At the DFT (r2SCAN) level, the (110) face of Ti₂BN (Cmcm) (outermost layer Ti, subsurface N, Ti and B) shows a surface energy of 3.32 J/m2.